[SOGGA] ordered Si0.5Ge0.5SSe in Imma (remark: doubtful: it includes the strain energy of another functional's geometry): formation energy = -0.39 eV per atom
[r2SCAN] SrFe2O4 in P2_1/c: formation energy = -2.14 eV per atom
[PBEsol] c-titanium(IV) sulfide: formation energy = -1.47 eV per atom [lab value: TiS2 (A (low-temperature solid), P-3m1): formation enthalpy = -407.1 kJ/mol, or -1.4064 eV/atom (298 K)]
[r2SCAN] Sr2RhAuAl4 in Amm2: formation energy = -0.64 eV per atom